First-principles data

| Crystal | Symmetry | Method | Result |
|---|---|---|---|
| Bi4TiZrRb4 | I222 | r²SCAN | formation energy from the elements -0.48 eV/atom |
| NpRb2CsF8 | I-4m2 | r²SCAN | valence-band separation E_v1 − E_v2 within the VBM spin channel 0.00 eV; energy distance to the opposite-spin VBM 1.68 eV |
| ZnCr2Se2S2 | F-43m | r²SCAN + spin-orbit coupling | orbital moment per Se atom (M ∥ a) 0.003 μ_B |
| Ba3Rh | C2/m | r²SCAN+rVV10 | zz component of the Rh electric-field-gradient tensor in its principal axis system -1.82 ×10²¹ V/m²; η_Q(Rh) 0.18 |
| Rh3YP | I4mm | r²SCAN | mean Bader basin volume V_Bader of Y 14.2 Å^3; mean Bader basin volume V_Bader of Rh 17.9 Å^3; mean Bader basin volume V_Bader of P 13.7 Å^3 |
| P42/mnm GeO2(110) on F-43m ScPdSb(110) | - | r²SCAN+rVV10 | work of separation 2.03 J/m2; minimum interfacial distance 1.97 Å; interface dipole (ID) 1.67 eV |
| RhSr2TeO6 | C2/m | r²SCAN | zz component of the Te electric-field-gradient tensor in its principal axis system -12.4 ×10²¹ V/m²; η_Q(Te) 0.17 |
| CsH2PO3 | P21/c | r²SCAN | m_e* 3.10 m_0 |